Simulation summary

Formula	Symmetry	Theory	Theoretical E_gap [eV]
orthorhombic Ag2Bi2SeSF4	Amm2	HSE06 hybrid DFT	3.05
cubic YZrRhCu	F-43m	r2SCAN meta-GGA	0.00